DFT results

MnHfTiO$_{6}$ (space group P4$_{2}$nm, no. 102) was studied in r2SCAN+U, where its average on-site plus induced spin moment μ$_{s}$ per Mn equals 3 Bohr magnetons. Within SOGGA, ZrRh$_{6}$Au$_{2}$ (space group Immm, no. 71) is found to have a heat of formation of -0.2 eV per atom. KSr2Hf2TiON5 (space group P4/nmm) was studied in r²SCAN, where its ⟨γ⟩_Wulff equals 0.59 J/m^2, its largest {hkl} Wulff area fraction equals 67 %, its Wulff shape flatness equals 3.92, its degree of elongation of the equilibrium particle shape equals 1, its particle sphericity from the Wulff construction equals 0.66 and its 5 nm particle formation energy equals -1.695 eV per atom. Within r²SCAN, Zr$_{3}$MnB$_{7}$ (space group Cmcm, no. 63) is found to have a saturation magnetization of 0.18 T and a spin polarization ratio at the Fermi level of 23 %. Within r²SCAN, La$_{3}$MnIn$_{3}$Ge$_{2}$ (space group P-62m, no. 189) is found to have an elastic constant C$_{11}$ of 103 GPa, an elastic constant C$_{12}$ of 41.0 GPa, an elastic constant C$_{13}$ of 45.8 GPa, an elastic constant C$_{33}$ of 123 GPa and an elastic constant C$_{44}$ of 57.6 GPa. A Cl-on-O substitution in La$_{2}$O$_{2}$Se (space group P-3m1, no. 164) (in the growth that favours it most) was studied in r2SCAN with HSE06 band edges, where its E$_{form}$ (E$_{F}$ at midgap) equals 0.72 eV. An Al vacancy in CdAl$_{4}$As$_{4}$Se (space group R3m, no. 160) (site 3a at 0 0 0.59) was studied in r2SCAN with HSE06 band edges (remark: further charges may be stable), where its (+/0) level relative to the valence band maximum equals 0.56 eV, its (+/0) level's depth below the conduction band minimum equals 1.68 eV, its (0/−) level relative to the valence band maximum equals 0.74 eV, its (0/−) level's depth below the conduction band minimum equals 1.50 eV, its (2−/3−) level relative to the valence band maximum equals 1.61 eV and its (2−/3−) level's depth below the conduction band minimum equals 0.62 eV. Fr$_{2}$Cu$_{2}$VTe$_{4}$ (space group C222, no. 21) was studied in r2SCAN+rVV10, where its Fermi-level density of states g(E$_{F}$) in the presence of SOC equals 0.27 per eV per atom. a crystalline Ru/a-HfSiO$_{4}$ stack, interfacial oxygen 4.5 nm⁻² was studied in r2SCAN with HSE06 band edges (remark: a learned potential made the glass; doubtful), where its Schottky barrier to the valence band equals 3.405 eV. Within r²SCAN, RbKFe$_{4}$S$_{6}$ (space group Amm2, no. 38) is found to have a Fe–S nearest-neighbor distance of 2.21 Å, a K–S nearest-neighbor distance of 3.48 Å and a Rb–S nearest-neighbor distance of 3.50 Å. Ti$_{2}$Co$_{5}$GaB$_{2}$ (space group P4/mbm, no. 127) was studied in r²SCAN, where its heat of formation equals -0.5 eV per atom. Within r²SCAN, YMg2Ga6 (space group P6/mmm) is found to have a Drude plasma energy ħΩ_p of 6.34 eV, a root-mean-square Fermi velocity of 9.60 ×10⁵ m/s, a ρλ of 12.6 ×10⁻¹⁶ Ω m², an ω$_{p}$,min of 6.11 eV, a maximum plasma frequency of 6.79 eV and a ρλ product along the best axis of 10.7 ×10⁻¹⁶ Ω m². Within r2SCAN+rVV10, K$_{3}$AuSe$_{2}$ (space group R-3c, no. 167) is found to have a calculated E$_{g}$^dir (with SOC) of 2.49 eV. InIr$_{5}$ (space group P-3m1, no. 164) was studied in r²SCAN, where its atomic volume equals 15 Å³/atom. Within r2SCAN+rVV10, InSb$_{2}$O$_{6}$ (space group P4$_{2}$/mnm, no. 136) is found to have an energy width ΔE of the transparent range above the lowest plasmon resonance of 1.26 eV, a photon-energy span of the hyperbolic band of 0.00 eV, a CIELAB chroma of 16, a CIELAB lightness of 28, an a* of -4 and a b* component in CIE L*a*b* color space of -16. Within r²SCAN, Ag14AuGa (space group Amm2) is found to have a silver 4d occupation number per atom of 9.9, a normalized first moment of the occupied Ag 4d projected density of states about E$_{F}$ of -4.82 eV, a gold 5d occupation number per atom of 9.8, a normalized first moment of the occupied Au 5d projected density of states about E$_{F}$ of -4.63 eV, a gallium 4s occupation number per atom of 1.5 and a normalized first moment of the occupied Ga 4s projected density of states about E$_{F}$ of -6.38 eV. Within r²SCAN, TiMn$_{2}$Rh (space group P4mm, no. 99) is found to have an atomic volume of 15 Å³/atom. Within vdW-DF3-opt2, Pd$_{5}$SnP (space group P4/mmm, no. 123) is found to have a heat of formation of -0.5 eV per atom. Na2S2O6·2H2O (space group Pnma) was studied in r²SCAN, where its hull distance equals 29 meV/atom, its atomisation energy per atom equals 3.97 eV per atom and its density ρ equals 2.22 g/cm³. In experiments on Na2S2O6·2H2O (Pnma), the density is 2.189 g/cm³. Sr$_{2}$PdCuIn$_{4}$ (space group Amm2, no. 38) was studied in r²SCAN, where its intensity reflection coefficient at 450 nm equals 55 %, its intensity reflection coefficient at 550 nm equals 55 %, its intensity reflection coefficient at 633 nm equals 52 % and its intensity reflection coefficient at 650 nm equals 52 %. Within r2SCAN+U, Sr$_{2}$LaMoO$_{6}$ (space group C2/m, no. 12) is found to have an elastic constant C$_{44}$ of 55.8 GPa, an elastic constant C$_{55}$ of 62.7 GPa, an elastic constant C$_{66}$ of 18.8 GPa, an elastic constant C$_{15}$ of 10.8 GPa, an elastic constant C$_{25}$ of -14.3 GPa and an elastic constant C$_{35}$ of -24.0 GPa. Within r²SCAN, the (001) surface of rock-salt RuH (11.9 Å film) is found to have an extent of the slab's atomic coordinates along the surface normal of 10.79 Å and a closest atom–atom distance of 1.844 Å. Within revPBE, Tl$_{2}$Te (space group C2/c, no. 15) (remark: it relaxed far from the starting structure) is found to have an a-axis length of 16.722 Å, a b lattice parameter of 9.409 Å, a length of lattice vector c of 33.510 Å and an angle between the a and c axes of 96.49 deg. Within r²SCAN, CoLi$_{7}$ (space group Fm-3m, no. 225) (remark: not the ground state; doubtful) is found to have a polycrystalline longitudinal sound velocity of 5.040 km s⁻¹, a transverse acoustic velocity v$_{T}$ in polycrystalline form of 2.882 km s⁻¹ and a Debye temperature from elastic wave velocities of 365.8 K.